| Compound | Symmetry | System | Functional | Remark | Result |
|---|---|---|---|---|---|
| SrFe2(P2O7)2 | P-1, triclinic | - | r2SCAN+U | - | mass density 3.52 g/cm^3; energy relative to competing phases -20 meV/atom |
| glassy N57.14Si42.86 | - | Zn at an interstitial site (Zn(i)) | hybrid DFT (HSE06) | this method failed its lab check in oxides; a learned potential made the glass | standard deviation of the thermodynamic transition level ε(+2/+1) with respect to the VBM, over sites 0.34 eV; standard deviation of the thermodynamic transition level ε(+1/0) with respect to the VBM, over sites 0.24 eV; standard deviation of the thermodynamic transition level ε(+2/0) with respect to the VBM, over sites 0.25 eV |
| LiTa3Ru4 | I4/mmm | (112) surface | DFT (r2SCAN) | - | E_surf 2.92 J/m^2 |
| glassy (SiO2)0.718(Al2O3)0.282 | - | - | r2SCAN+rVV10 | a learned potential made the glass | Cahill-Watson-Pohl minimum thermal conductivity at T = 300 K 1.2 W/(m·K); high-temperature limit of the Cahill-Pohl minimum thermal conductivity 1.4 W/(m·K); longitudinal sound speed c_L 6.37 km/s; transverse sound speed c_T 3.70 km/s |
| Ni3Mo2N4 | R-3m, rhombohedral | - | DFT (r2SCAN) | - | ΔH_f -0.08 eV/atom |
| tetragonal spinel MnV2O4 | I4_1/amd, tetragonal | - | DFT (r2SCAN) | - | calculated bandgap energy 0.52 eV |
| Fd-3m ZnAl2S4(110) on Fd-3m Ca2Nb2O7(110) | - | - | r2SCAN+rVV10 | - | ideal work of separation 0.81 J/m^2; shortest distance across the interface 1.77 angstrom; interface dipole (ID) 1.54 eV |
| RbOsBr6 | R-3m | - | r2SCAN+rVV10 shifted to the HSE06 gap | - | n(E ⊥ c) at 589 nm 2.46; index of refraction along c at a wavelength of 589 nm 2.76 |
| MgZrPt | Pnma, orthorhombic | - | DFT (r2SCAN) | - | absorptive part of the interband relative permittivity at 3 eV 10; absorptive part of the interband relative permittivity at 5 eV 8.3 |
| Zr4Ru | I4/m, tetragonal | - | DFT (r2SCAN) | - | a-axis length 7.910 angstrom; c lattice constant 3.312 angstrom; mass density 7.469 g/cm^3; mean nearest-neighbour distance 2.823 angstrom |
| Hf2Zr2TiN5 | I4mm, tetragonal | neutral Zr-on-Hf antisite defect (ZrHf) (site 1 of 2), 50-atom host supercell, chemical potentials taken from the elemental phases | r2SCAN+SOC | doubtful: it includes the strain energy of another functional's geometry | formation energy -0.16 eV |
| CsAsSe2 | Pbca | F on Se's site, site 8c at 0.14 0.03 0.42, in the growth that favours it most | r2SCAN+rVV10 with HSE06 band edges | - | formation energy (E_F = E_g/2) 1.02 eV |
| Sn(IO3)4 | P-1 | self-trapped hole | r2SCAN+rVV10 | - | polaron self-trapping energy 0.45 eV; height of the level above the top of the valence band 1.68 eV; distortion energy E_dist 1.23 eV |
| SrCa5Mg4 | P4/mmm, tetragonal | - | DFT (r2SCAN) | - | volume 34.9 A^3/atom |
| shandite Co3In2S2 | - | - | DFT (r2SCAN) | - | density of states at the Fermi energy 0.068 per eV per atom |
| CaAl2Cu4 | I4/mmm | on the lattice of CaMg2Cu4 | DFT (LDA) | - | density of states N(E) averaged over approximately E_F ± 0.2 eV 0.337 states/eV per atom |